- Fe6Co3SiGe2 (C2/m): PET-OMat-S (machine-learned potential) volume of the unit cell 278.7 Å³, number of formula units Z 2
- Au3Rb5O2 (Pbam, No. 55): PBEsol unit cell volume 583.1 Å³, number of atoms in the cell 20
- SnY4Ge3 (Cm, No. 8): PBEsol unit-cell volume 371.2 Å³, number of formula units Z 2
- VNbTaN3 (Cm, No. 8): PET-OMAD-S (machine-learned potential) volume of the conventional unit cell (12 atoms) 119.6 Å³, volume per atom 9.969 Å³
- K6PtAs2 (R-3m): r2SCAN+rVV10 unit cell volume (hexagonal axes, 27 atoms) 835.1 Å³
- ZnSrO2 (P3121, No. 152): r2SCAN volume of the conventional unit cell (Z = 3) 182.2 Å³
- In4HgTe3 (Cmmm): PET-OMat-S (machine-learned potential) volume of the conventional unit cell (Z = 2) 498.6 Å³
- K2AuCuSe2 (C2/m): PET-OMat-S+D3(BJ) (machine-learned potential) unit cell volume 357.8 Å³, number of atoms in the cell 12
- V2CaO5 (Pmmn, No. 59): r2SCAN+rVV10 cell volume (Z = 2) 195.2 Å³
- ZnMgO2 (P3m1, No. 156): HSE06 unit-cell volume 47.48 Å³, number of formula units Z 1, volume per atom 11.87 Å³
- CaMg2Bi2 (P-3m1): r2SCAN volume of the unit cell (5 atoms) 150.6 Å³
- Re4STe7 (P3m1, No. 156): rev-vdW-DF2 conventional cell volume 294.7 Å³, number of atoms in the cell 12